First-principles data

Mn2MgScGe2 (#99); DFT (r2SCAN); energy relative to the most stable decomposition products 21 meV/atom; electronic DOS g(E_F) 0.30 per eV per atom
AlLi2BTe4 (#7); B3LYP (remark: with spin-orbit coupling); energy relative to the most stable decomposition products 113 meV/atom
silicon ditelluride (SiTe2) (#186); r2SCAN+rVV10; energy relative to the most stable decomposition products 121 meV/atom; electronic DOS g(E_F) 0.53 per eV per atom
Ir2MnW (#123); DFT (r2SCAN); energy relative to the most stable decomposition products 8 meV/atom; electronic DOS g(E_F) 0.55 per eV per atom
TiGeRuO6 (P21); DFT (r2SCAN); energy relative to the most stable decomposition products 11 meV/atom